Calculated properties

Crystal & Symmetry & Method & Hyperbolic bandwidth [eV] & Absorptive part ε$_{2}$ of the interband dielectric function averaged from 800 to 2500 nm \\
\hline
Ag2BiAsTe4 & P2/m & r2SCAN+rVV10 & 0.00 & 20 \\
intermetallic BaPtIn$_{4}$ & Cmcm & r²SCAN & 0.00 & 47 \\
intermetallic ScMg$_{2}$Cu$_{3}$ & P4/mmm & r²SCAN & 0.00 & 34 \\
BaPdGe3 & Cmcm & r²SCAN & 0.00 & 34 \\
intermetallic Sr$_{2}$Zn$_{3}$Ga$_{5}$ & Ibam & r²SCAN & 0.00 & 24 \\
intermetallic Sc$_{3}$Mg$_{2}$Zr$_{2}$ & Cmmm & r²SCAN & 0.00 & 39 \\
SmNi4Sn2 & I4/mcm & r²SCAN & 0.00 & 29 \\
intermetallic GdAg$_{2}$Zn$_{3}$ & P6/mmm & r²SCAN & 0.00 & 39 \\
intermetallic MoPd$_{2}$Au & R3m & r²SCAN & 0.00 & 50 \\
intermetallic Sr$_{2}$PdZn$_{5}$ & Cmcm & r²SCAN & 0.00 & 54 \\
CaYPd2 & P4/mmm & r²SCAN & 0.00 & 21 \\
intermetallic Sc$_{3}$Au$_{2}$Hg$_{3}$ & P$\bar{6}$2m & r²SCAN & 0.00 & 31 \\